Simulation summary

r2SCAN with HSE06 band edges run on MgSnP2 (I-42d), Sb on Sn's site finished: ZPL for capture of a valence-band hole (initial charge state 0) = 1.51 eV, relaxation energy for hole capture in charge state 0 = 0.25 eV, average vibrational quantum for hole capture by a center of charge 0 = 34 meV, Huang–Rhys factor S (lower bound, hole capture, q = 0) = 7.5, classical barrier for nonradiative hole capture in charge state 0 = 1.55 eV, peak photon energy emitted if hole capture by the 0 charge state is radiative = 1.25 eV
r2SCAN+rVV10 run on Al2 P1 Sb1 (P-4m2, No. 115) finished: B0 = 71 GPa
HSE06 with spin–orbit coupling run on In1 K1 Te2 (I4/mcm, No. 140), n-type conduction finished: 300 K Seebeck coefficient when doped to 1e+18 carriers per cubic centimeter = -336 μV/K, 300 K Seebeck coefficient when doped to 1e+19 carriers per cubic centimeter = -156 μV/K, 300 K Seebeck coefficient when doped to 1e+20 carriers per cubic centimeter = -79 μV/K, 300 K Seebeck coefficient when doped to 1e+21 carriers per cubic centimeter = -44 μV/K
r2SCAN+rVV10 run on Sc2Te3 (C2/m), at 600 K finished: a-axis lattice thermal conductivity of a single 100 nm grain = 1.6 W/m·K, intragrain lattice thermal conductivity along b for a grain size of 100 nm = 1.4 W/m·K, lattice thermal conductivity along the c axis within a single 100 nm grain = 1.2 W/m·K
r2SCAN with spin–orbit coupling run on C28H32MnN10O8 (P-1, No. 2) finished: E_MAE = 0.014 meV per magnetic atom, spin magnetization = 0.08 T
DFT-r2SCAN run on At2 Br2 Cs2 Pb1 (I4/mmm, No. 139), at a pressure of 1.5 GPa (remark: doubtful: two programs disagree under PBEsol) finished: long-wavelength index of refraction (isotropic average) = 2.035
DFT-r2SCAN run on Ga3 Lu5 O1 (I4/mcm, No. 140) finished: C11 = 158 GPa, C12 = 27.5 GPa, C13 = 49.4 GPa, C33 = 136 GPa, C44 = 71.3 GPa, C66 = 57.0 GPa
DFT-r2SCAN run on Ge2 Zr1 (Cmcm, No. 63), Au as a dilute alloying solute (remark: it replaces Ge) finished: heat of solution ΔH_sol at the solubility limit = -0.07 eV, volume change ΔV = -0.2 Å³ per solute atom
DFT-r2SCAN run on Y4AuC2S (P-6m2) finished: CIELAB lightness L* = 73, CIELAB red-green coordinate a* = -6, yellowness (b*) = -3, chroma C* = 6
HSE06+D3(BJ) run on C1 S2 (Cmce, No. 64), at a pressure of 3 GPa finished: calculated smallest direct gap = 3.195 eV, harmonic average of the effective mass of holes over crystal directions = 0.773 m_e
DFT-HSE06 run on cubic diamond (C), pair made of a substitutional boron impurity and a hydrogen interstitial (B_C–H_i) finished: (0/-1) charge transition level above the VBM = 4.22 eV, (0/-1) charge transition level below the CBM = 1.09 eV, (-1/-2) charge transition level above the VBM = 5.02 eV, (-1/-2) charge transition level below the CBM = 0.28 eV
r2SCAN+rVV10 shifted to the HSE06 gap run on KNa2PrCl6 (R3) (remark: 4f levels left out) finished: absorption threshold for vertical transitions at α = 1 μm⁻¹ = 6.51 eV, calculated absorption onset energy minus bandgap = 0.01 eV, absorption threshold for vertical transitions at α = 10 μm⁻¹ = 6.56 eV, direct absorption coefficient at 589 nm = 0.00 per μm, ideal solar conversion efficiency of a 0.5 micron thick PV cell without phonon-assisted absorption = 0.0 %
HISS run on Fe1 Pd4 Pt4 (C2/m, No. 12) finished: average DOS within approximately ±0.4 eV of the Fermi level = 0.493 states/eV per atom, spin polarization P close to the Fermi level = -57.31 %, highest spin magnetic moment among all atomic sites = 3.816 μ_B
r2SCAN with HSE06 band edges run on beta-Li3TaO4 (C2/c), Mn on Li's site, site 8f at 0.18 0.38 0.36 finished: zero-phonon line for electron capture in charge state +2 = 3.23 eV, structural relaxation energy after a defect of charge +2 captures an electron = 1.72 eV, mean energy of the phonons coupled to electron capture by a center of charge +2 = 65 meV, lower bound on the electron–phonon coupling strength (Huang–Rhys S) for electron capture at defect charge +2 = 26.3, configuration-coordinate crossing-point barrier for electron capture by the +2 charge state = 0.33 eV, photoluminescence peak energy for radiative recombination of a conduction-band electron with the defect in charge state +2 = 1.51 eV
r2SCAN+U run on Na3MnCr2O6 (C2/m) finished: splitting between the top valence band and the next same-spin band = 0.40 eV
HSE06 with spin-orbit coupling where it matters, over all directions run on MgZnSe2 (I-42d) finished: CBM effective mass = 0.18 m_e
DFT-r2SCAN run on AgAlTeSe (I212121) finished: enthalpy of formation = -0.57 eV/atom
DFT-r2SCAN run on amorphous InGaZnO4, Ga on Zn's site, mean over sites (remark: the same calculation in HSE06 failed its lab check; a learned potential made the glass; only 1 of 6 sites gave a value) finished: (+1/-1) charge transition level above the VBM = 2.15 eV
DFT-HSE06 run on ZnCu2SiS4 (Pmn21) finished: lowest zone-center optical phonon frequency (negative if imaginary) = 64.74 cm-1
DFT (LDA) run on In4SnS4 (Pa-3), on the lattice of In4SnSe4 finished: CBM effective mass = 0.14 m_e
AM05+U run on Ca1 P1 Te1 Y1 (R3m, No. 160), at the lattice parameters of CaLaPTe finished: calculated smallest direct gap = 1.605 eV
DFT-r2SCAN run on Sc2PtZn (P4/mmm) finished: mean atomic volume = 17.9 A^3/atom
DFT-r2SCAN run on Ba2 C19 Mg7 Sc8 Zr16 (P-3m1, No. 164) finished: mass density = 4.50 g/cm³, energy relative to the most stable decomposition products = 4 meV atom⁻¹, cohesion energy = 6.20 eV/atom, DOS at EF = 0.33 per eV per atom
PET-OMat-S (machine-learned potential) run on Be1 Hg4 Se5 (I-4, No. 82), (100) plane strained biaxially by +0.8% finished: mean atomic volume = 27.6 A^3/atom
r2SCAN+rVV10 run on La3SbS5Cl2 (Cc), 121Sb Mössbauer spectrum finished: antimony isomer shift referenced to InSb = -3.65 mm/s, Mössbauer quadrupole coupling of antimony = 10.71 mm/s, main component Vzz of the EFG tensor at Sb = -24.4 ×10²¹ V/m², Sb quadrupolar asymmetry parameter ηQ = 0.24
SevenNet-l3i5 (machine-learned potential) run on I1 Li6 O5 Sb1 (F-43m, No. 216) finished: B0 = 51 GPa
MGGAC run on Al2 F8 Hf1 (C2/m, No. 12), at the lattice parameters of HfGa2F8 finished: harmonic average of the effective mass of holes over crystal directions = 1.987 m_e
DFT-r2SCAN run on Li1 Mg3 Rh2 (P-3m1, No. 164) finished: number of electrons in occupied 4d states per Rh atom = 9.0, centroid of the occupied Rh 4d PDOS (EF = 0) = -1.83 eV
r2SCAN+rVV10 run on S3 Sb1 Tl3 (R3m, No. 160) finished: band gap pressure coefficient = -124 meV/GPa, calculated volume deformation potential of the band gap aV = 3.06 eV, calculated derivative of the smallest direct gap with respect to ln V = 3.06 eV, modulus of hydrostatic compression = 24.7 GPa
DFT-r2SCAN run on Pb2PtNpO6 (C2/m) finished: enthalpy of formation = -1.83 eV/atom
DFT-r2SCAN run on Ga1 Rh1 Zn1 (Pmmm, No. 47) finished: average atomic basin volume of rhodium from Bader analysis = 18.7 Å³, average atomic basin volume of zinc from Bader analysis = 15.4 Å³, average atomic basin volume of gallium from Bader analysis = 15.9 Å³
DFT-r2SCAN run on Cu4 Fe2 Ge1 S8 Si1 (Pm, No. 6) (remark: without LO-TO splitting) finished: maximum zone-center phonon frequency (no LO-TO splitting) = 496 cm-1